Compound; Symmetry; Functional; Result
Cu₂GaSc₆; Immm; r2SCAN meta-GGA; "unit cell volume 730.4 Å³; number of atoms in the cell 36"
CPbSnV; Pmm2; DFT (PBE); "unit cell volume 91.73 Å³; number of atoms in the cell 4"
YAgOS; R-3m; r2SCAN meta-GGA; "unit cell volume (hexagonal axes) 417.4 Å³; number of atoms in the cell 24; volume per atom 17.39 Å³"
BFe₅Pb₂; I4/mcm; r2SCAN meta-GGA; "unit cell volume 487.6 Å³; number of atoms in the cell 32"
roquesite (CuInS₂); -; AM05; "unit cell volume 334.7 Å³; number of formula units Z 4"
A15 Nb₃Sn; Pm3̄n; r2SCAN meta-GGA; "unit cell volume 149.2 Å³; number of formula units Z 2; volume per atom 18.65 Å³"
C₃Nb₂Ta; I4/mmm; DFT (PBE); "unit cell volume (Z = 2) 135.1 Å³; volume per atom 11.26 Å³"
Co₃Ni₄; C2/m; PET-OMat-S (machine-learned potential); "unit cell volume 151.1 Å³; number of formula units Z 2; volume per atom 10.79 Å³"
BaCaHf₂O₆; Pm; DFT (PBEsol); unit cell volume (10 atoms) 140.9 Å³
CGe₂Si; Cm; DFT (PBE); "unit cell volume 273.4 Å³; number of formula units Z 4; volume per atom 17.09 Å³"
AsGa₂P; Cm; r2SCAN meta-GGA; "unit cell volume 514.6 Å³; number of formula units Z 6"
SeSn; R3̄m; vdW-DF-cx; unit cell volume (hexagonal axes, Z = 6) 337.7 Å³
CoMoTi; Ima2; DFT (PBEsol); "unit cell volume 164.6 Å³; number of atoms in the cell 12; volume per atom 13.72 Å³"
Ge₄La₃Pd₂Pt₂; Immm; r2SCAN meta-GGA; "unit cell volume 470.6 Å³; number of formula units Z 2"
CdInSbTe; R3m; SG4; unit cell volume (hexagonal axes, Z = 3) 413.2 Å³
ClISe₈Ta₂; P1; r²SCAN+D3(BJ); "unit cell volume 307.8 Å³; number of formula units Z 1"